{"formula": "Li2SrNpBr8", "sg": "P-1", "xc": "r2SCAN+rVV10", "net magnetic moment [μB/formula unit]": 3.0}